FeRh2Pd [R-3m] | r²SCAN | iron electric field gradient (Vzz): -2.91 ×10²¹ V/m² | electric field gradient asymmetry η at the iron nucleus: 0.00 | rhodium electric field gradient (Vzz): -3.66 ×10²¹ V/m² | electric field gradient asymmetry η at the rhodium nucleus: 0.00 | palladium electric field gradient (Vzz): 1.08 ×10²¹ V/m² | electric field gradient asymmetry η at the palladium nucleus: 0.00
MgCl2·10H2O [C2/m] | r²SCAN+rVV10 | magnesium electric field gradient (Vzz): -0.44 ×10²¹ V/m² | electric field gradient asymmetry η at the magnesium nucleus: 0.30 | magnitude of the Mg quadrupole coupling constant: 2.11 MHz | highest ν_NQR(Mg): 0.622 MHz | chlorine electric field gradient (Vzz): -1.76 ×10²¹ V/m² | electric field gradient asymmetry η at the chlorine nucleus: 0.83